CaCd₃Se₄ in P4̄3m
functional: r2SCAN+rVV10
elastic shear modulus: 9 GPa
tensile modulus: 26 GPa

Mg₂O₆SnV in P1
functional: r2SCAN+U
electron DOS mass m_de: 1.3 m₀
effective DOS N_c (T = 300 K): 3.6e+19 cm⁻³
E(next same-spin CB) − E(lowest CB): 0.46 eV
energy of the opposite-spin conduction band minimum above the CBM: 0.71 eV
m_h*: 13 m₀
m_dh*: 9.6 m₀

tetragonal BiBrO in P4/nmm
functional: r2SCAN shifted to the HSE06 gap + spin-orbit coupling
energy at which direct absorption first reaches 1 per micrometre: 3.13 eV
calculated optical absorption onset relative to E_g: 0.44 eV
energy at which direct absorption first reaches 10 per micrometre: 3.59 eV
direct-transition absorption coefficient α(589 nm): 0.00 per μm
theoretical maximum power conversion efficiency of a 0.5 μm thick solar cell from direct absorption: 3.2 %

Gd₃Mg₂NO₁₁Si₃ in F222
functional: DFT-r2SCAN
incompressibility: 162 GPa